tetragonal Co$_{4}$Ge$_{4}$ScSn$_{2}$ (I-42m) by r²SCAN -> reflectivity (450 nm) 49 %, reflectivity (550 nm) 52 %, reflectivity (633 nm) 52 %, reflectivity (650 nm) 52 %
tetragonal InMg$_{4}$Sn$_{3}$Sr$_{2}$ (P-4m2) by r²SCAN -> reflectivity (450 nm) 56 %, reflectivity (550 nm) 50 %, reflectivity (633 nm) 41 %, reflectivity (650 nm) 41 %
orthorhombic AgCaO$_{2}$ (Pmma) by r²SCAN -> reflectivity (450 nm) 36 %, reflectivity (550 nm) 42 %, reflectivity (633 nm) 50 %, reflectivity (650 nm) 50 %
orthorhombic AlCuNb (Amm2) by r²SCAN -> reflectivity (450 nm) 49 %, reflectivity (550 nm) 56 %, reflectivity (633 nm) 58 %, reflectivity (650 nm) 59 %